DFT results

When orthorhombic Na₂AlI₃ (space group Immm) is calculated with r2SCAN, the volume per atom is 35.0 Å3/atom.